DFT results

compound & symmetry & method & remark & result \\
\hline
LaRu2GeN & Cmcm & PET-MAD-S 1.6 (machine-learned potential) & - & cell volume V 322.4 Å³; number of atoms in the cell 20; volume per atom 16.12 Å³ \\
BiRuO$_3$ & P4mm, #99 & CHGNet 0.3.0 (machine-learned potential) & - & unit cell volume 66.84 Å³; number of formula units Z 1 \\
Hf$_3$InN & Cmcm, #63 & r2SCAN & - & cell volume V (20 atoms) 353.8 Å³ \\
hexagonal YPdAl & P-62m & HSE06 & - & unit cell volume 179.1 Å³; number of formula units Z 3 \\
CsSbCl6 & R-3 & r2SCAN & - & unit-cell volume (hexagonal axes) 739.2 Å³; number of atoms in the cell 24 \\
BiBr3 & C2/m & HSE06+D3 & - & unit cell volume 546.7 Å³; number of atoms in the cell 16 \\
NiMnSe$_2$ & P-4m2, #115 & r²SCAN+rVV10 & - & cell volume (Z = 1) 83.16 Å³; volume per atom 20.79 Å³ \\
Ba$_2$ReH$_7$ & Cm, #8 & PBEsol & - & cell volume V (Z = 2) 278.3 Å³ \\
ZrScPd16 & C2/m & PBEsol & - & cell volume V (36 atoms) 538.5 Å³; volume per atom 14.96 Å³ \\
MnPt$_3$ & P4/mmm, #123 & PBEsol & not the ground state & unit cell volume (4 atoms) 57.97 Å³ \\
Pt$_2$Nb$_{11}$N$_{10}$ & P3m1, #156 & r2SCAN & - & unit-cell volume (23 atoms) 270.2 Å³ \\
Ba$_3$AgGa & C2/m, #12 & r2SCAN & - & conventional cell volume (Z = 4) 873.4 Å³; volume per atom 43.67 Å³ \\
AuScS$_2$ & R-3m, #166 & r²SCAN+rVV10 & - & volume of the unit cell (hexagonal axes, Z = 3) 268.3 Å³; volume per atom 22.36 Å³ \\
Na3PuO4(OH)2 & Fdd2 & r²SCAN+U & - & unit cell volume 1203 Å³; number of atoms in the cell 96 \\
mitrofanovite Pt$_3$Te$_4$ & R-3m, #166 & PBE+D3(BJ) & - & unit-cell volume (hexagonal axes) 483.9 Å³; number of formula units Z 3 \\
Ti4Mo3 & R-3m & SCAN+rVV10 & - & volume of the unit cell (hexagonal axes) 333.6 Å³; number of atoms in the cell 21; volume per atom 15.89 Å³ \\
PbBe$_2$Ge$_2$ & P4/nmm, #129 & PET-MAD-S 1.6 (machine-learned potential) & - & unit cell volume 167.4 Å³; number of formula units Z 2; volume per atom 16.74 Å³ \\
Mn$_3$FeTe$_6$ & P-31c, #163 & r2SCAN & - & cell volume V 524.4 Å³; number of formula units Z 2; volume per atom 26.22 Å³ \\
ScInO$_3$ & Cm, #8 & MACE-MPA-0 (machine-learned potential) & - & volume of the conventional unit cell (Z = 4) 259.8 Å³ \\
Li$_2$CuPS$_4$ & Pc, #7 & PET-MAD-S 1.6 (machine-learned potential) & - & unit cell volume 299.7 Å³; number of formula units Z 2 \\
Tl$_2$CdTiTe$_4$ & I-42m, #121 & PBE & - & cell volume 537.1 Å³; number of atoms in the cell 16; volume per atom 33.57 Å³ \\
Au$_3$Cu$_2$Sn & R32, #155 & HSE06 & - & cell volume V (hexagonal axes, 18 atoms) 332.5 Å³; volume per atom 18.47 Å³ \\
Ba$_2$GeAl & R3m, #160 & HSE06 & - & cell volume V (hexagonal axes, 12 atoms) 471.5 Å³ \\
C$_4$Cl$_2$F$_6$Te & C2/c, #15 & rVV10 & - & cell volume 878.7 Å³; number of atoms in the cell 52 \\
Ga$_2$AlNP$_2$ & Imm2, #44 & PBE & - & conventional cell volume (Z = 2) 206.4 Å³; volume per atom 17.20 Å³ \\
ZrPd3In2 & P-3m1 & r²SCAN+rVV10 & - & volume of the conventional unit cell (Z = 2) 210.5 Å³ \\
TaNbN$_2$ & P-3m1, #164 & PBEsol & - & unit cell volume 42.43 Å³; number of atoms in the cell 4 \\
AlNbO$_4$ & I-4m2, #119 & HSE06 & - & cell volume 136.0 Å³; number of atoms in the cell 12; volume per atom 11.33 Å³ \\
Co$_2$Pt & P-3m1, #164 & PBEsol & - & unit cell volume (3 atoms) 36.84 Å³ \\
In4AlP4Bi & Imm2 & r2SCAN & - & unit cell volume (20 atoms) 534.4 Å³ \\
Ag3Tl3Te5Se & Cm & r2SCAN & - & volume of the conventional unit cell 661.9 Å³; number of formula units Z 2 \\
Ba$_2$HfTiO$_6$ & P4mm, #99 & HSE06 & - & conventional cell volume 137.4 Å³; number of formula units Z 1 \\